DFT results

With HSE06, we obtain for a (110) surface slab of Zr2TiCu (about 11 Å thick, with Ag for the outermost Cu) a calculated band gap of 0.00 eV.